DFT (r2SCAN) gives tetragonal AlGaMn$_6$ (P4/mmm, #123) a slope of ln(magnetic moment) vs. ln(volume) of 0.79 and a bulk modulus of 82.2 GPa.